When NNd3Se3 in Pnma, #62 is calculated with r2SCAN with independent particles and HSE06's gap, where absorption reaches 1 per μm (remark: 0.48 eV above the gap), the photon energy at which the absorption coefficient reaches 1 μm⁻¹ is 2.18 eV. When LuO6Ra2Ta in Fm-3m, #225 (gap: own, wavelength: 266, thickness: 500) is calculated with r2SCAN with independent particles and PBE0's gap, where absorption reaches 1 per μm, the photon energy at which the absorption coefficient reaches 1 μm⁻¹ is 5.91 eV.